Within r²SCAN, K3NaTc2O8 (C2/m, monoclinic) is found to have a unit cell volume of 467.0 Å³ and a number of formula units Z of 2. Within PBEsol, CaMgPd (Pnma) is found to have a unit cell volume of 261.6 Å³ and a number of atoms in the cell of 12.